Simulation summary

compound; symmetry; theory; remark; result
Yb2ScSbO6; P21/c; r2SCAN meta-GGA; -; "energy above the convex hull 168 meV per atom; atomization energy per atom 5.68 eV per atom; density of states at the Fermi level 0.44 per eV per atom; unrenormalised electronic heat capacity coefficient 10.3 mJ/(mol K²); ρ_calc 8.16 g cm⁻³; formation energy with SOC -2.910 eV per atom"
Y2AsSe; Pmmn; DFT (PBEsol); -; "minimum optical phonon frequency ω_min at the Γ point (imaginary modes negative) 75.40 cm-1; αV/3 (300 K) 10.48 ppm/°C; mode-averaged Grüneisen parameter at T = 300 K 1.544; molar heat capacity at constant pressure and 300 K 97.48 J/(mol K); standard entropy at 298.15 K 140.76 J/(mol K)"
calcium indium nitride CaIn2N2; No. 166; r2SCAN meta-GGA; -; "energy above the convex hull 81 meV per atom; atomization energy per atom 3.78 eV per atom; density of states at the Fermi level 0.004 per eV per atom; unrenormalised electronic heat capacity coefficient 0.05 mJ/(mol K²); ρ_calc 6.28 g cm⁻³"
a-InSnOx (In:Sn = 83:17); -; r2SCAN+rVV10; a learned potential made the glass; "phonon entropy at 300 K 2.65 k_B per atom; zero-point energy 61.4 meV per atom"
Ba2SrO3; P-3m1; r2SCAN meta-GGA; -; "S_vib at 50 K 22.2 J/(mol K); S_vib at 100 K 69.0 J/(mol K); S_vib at 200 K 146.4 J/(mol K); S_vib at 298 K 199.8 J/(mol K); S_vib at 600 K 300.6 J/(mol K); S_vib at 1000 K 375.6 J/(mol K)"
strontium vanadium fluoride SrVF6; No. 2; r2SCAN+U; -; "S_vib at 50 K 22.4 J/(mol K); S_vib at 100 K 67.2 J/(mol K); S_vib at 200 K 148.0 J/(mol K); S_vib at 298 K 209.6 J/(mol K); S_vib at 600 K 335.2 J/(mol K); S_vib at 1000 K 434.4 J/(mol K)"
Ti-Rh-Pt-Al compound TiRhPtAl; No. 119; r2SCAN meta-GGA; -; "energy above the convex hull 16 meV per atom; atomization energy per atom 5.92 eV per atom; density of states at the Fermi level 0.22 per eV per atom; unrenormalised electronic heat capacity coefficient 2.12 mJ/(mol K²); ρ_calc 10.7 g cm⁻³; formation energy with SOC -1.062 eV per atom"
Ni21B6Sb2; No. 225; r2SCAN+DMFT at 600 K with a fixed double counting; -; "proportion of states on the magnetic ions at the poorer edge of the DMFT band gap, defined as 0 if the gap is absent or set by a broad band 0.00 %; electronic heat capacity coefficient by DMFT 70.8 mJ/(mol K²)"
Mg-Ni-Ag compound Mg5Ni4Ag; No. 123; r2SCAN meta-GGA; -; "energy above the convex hull 52 meV per atom; atomization energy per atom 3.11 eV per atom; density of states at the Fermi level 0.32 per eV per atom; unrenormalised electronic heat capacity coefficient 7.5 mJ/(mol K²); ρ_calc 5.28 g cm⁻³"
cadmium aluminum bismuth selenide CdAlBiSe; No. 160; DFT (PBEsol); -; "minimum optical phonon frequency ω_min at the Γ point (imaginary modes negative) 33.38 cm-1; αV/3 (300 K) 6.235 ppm/°C; mode-averaged Grüneisen parameter at T = 300 K 0.658; molar heat capacity at constant pressure and 300 K 94.68 J/(mol K); standard entropy at 298.15 K 163.72 J/(mol K)"
barium rhodium germanide Ba2Rh5Ge4; No. 69; r2SCAN meta-GGA; -; "energy above the convex hull 44 meV per atom; atomization energy per atom 4.97 eV per atom; density of states at the Fermi level 0.52 per eV per atom; unrenormalised electronic heat capacity coefficient 13.4 mJ/(mol K²); ρ_calc 8.20 g cm⁻³"
lithium actinium iridium oxide LiAc2IrO6; No. 14; r2SCAN meta-GGA; -; "energy above the convex hull 0.0 meV per atom; atomization energy per atom 5.87 eV per atom; density of states at the Fermi level 0.15 per eV per atom; unrenormalised electronic heat capacity coefficient 3.6 mJ/(mol K²); ρ_calc 9.77 g cm⁻³; formation energy with SOC -2.595 eV per atom"
zinc beryllium telluride ZnBe2Te3; No. 36; r2SCAN, quasi-harmonic to first order, at constant pressure, with the electrons' part, if any; -; r2SCAN isobaric heat capacity at 300 K 133.2 J/(mol K)
Mn-Ni-Zn compound Mn2Ni9Zn; No. 123; r2SCAN meta-GGA; -; "energy above the convex hull 9 meV per atom; atomization energy per atom 4.32 eV per atom; density of states at the Fermi level 0.55 per eV per atom; unrenormalised electronic heat capacity coefficient 15.6 mJ/(mol K²); ρ_calc 8.77 g cm⁻³"
lanthanum scandium oxide La3ScO6; No. 36; r2SCAN meta-GGA; -; "S_vib at 50 K 18 J/(mol K); S_vib at 100 K 65 J/(mol K); S_vib at 200 K 161 J/(mol K); S_vib at 298 K 238 J/(mol K); S_vib at 600 K 396 J/(mol K); S_vib at 1000 K 519 J/(mol K)"
Zr-Nb-Ga compound ZrNbGa; No. 129; r2SCAN meta-GGA; -; "energy above the convex hull 9 meV per atom; atomization energy per atom 5.49 eV per atom; density of states at the Fermi level 0.81 per eV per atom; unrenormalised electronic heat capacity coefficient 5.70 mJ/(mol K²); ρ_calc 7.42 g cm⁻³"